Crystal, Functional, Debye characteristic temperature [K], measured
rock-salt RbCl, r²SCANh, 174, Debye temperature 165 K
L12 ZrRh3, r²SCANh, 464, Debye temperature 436 K (calorimetric)
orthorhombic I, HSEsol, 113, "Debye temperature 105 K (calorimetric, at T about half the Debye temperature)"
alpha-CaF2, r²SCAN, 516, "Debye temperature 474 K (fluorite, calorimetric)"